First-principles data

Crystal & Symmetry & Method & Remark & Result \\
\hline
LiScSiO4 & I-4 & r²SCAN & - & volume of the unit cell 167.6 Å³; number of formula units Z 2 \\
RbPb3Br7 & C2/m & r2SCAN+rVV10 & - & volume of the unit cell (22 atoms) 740.5 Å³ \\
Co₃NiSiGe & No. 31 & GGA-PBEsol & - & volume of the unit cell 129.5 Å³; number of formula units Z 2 \\
Hf₆FeBi₂ & No. 189 & r²SCAN & - & volume of the unit cell (9 atoms) 192.9 Å³ \\
Fe₆Pt₅Ni & No. 71 & EAM (force field) & - & volume of the unit cell 299.7 Å³; number of atoms in the cell 24; volume per atom 12.49 Å³ \\
PbZnTe2 & C2/m & SevenNet-0 (machine-learned potential) & - & volume of the unit cell 785.5 Å³; number of atoms in the cell 24 \\
Ta₆Mo & No. 139 & SevenNet-l3i5 (machine-learned potential) & - & volume of the unit cell (14 atoms) 250.7 Å³; volume per atom 17.91 Å³ \\
SnSi₇ & No. 115 & GGA-PBEsol & - & volume of the unit cell 173.1 Å³; number of formula units Z 1 \\
CaPtHf₂O₆ & No. 65 & r²SCAN & - & volume of the unit cell 257.8 Å³; number of formula units Z 2; volume per atom 12.89 Å³ \\
KBF₄ & No. 216 & HSE & - & volume of the unit cell 391.0 Å³; number of formula units Z 4 \\
Sc₆HfZr₂N₆ & No. 162 & r2SCAN+rVV10 & - & volume of the unit cell (Z = 1) 213.0 Å³ \\
NiPS3 & C2/m & PBE+D3(BJ) & not the ground state & volume of the unit cell 355.1 Å³; number of atoms in the cell 20 \\
Si2H2Cl4 & P21/c & LDA & - & volume of the unit cell (Z = 2) 302.8 Å³ \\
HfCuGe & I4/mmm & r²SCAN & - & volume of the unit cell 190.8 Å³; number of atoms in the cell 12 \\
V6PtCd & Pm-3 & MS-PBEl & - & volume of the unit cell (8 atoms) 113.7 Å³; volume per atom 14.22 Å³ \\
Ti₂Mo₂C₃N & No. 65 & HSE & - & volume of the unit cell (16 atoms) 159.5 Å³ \\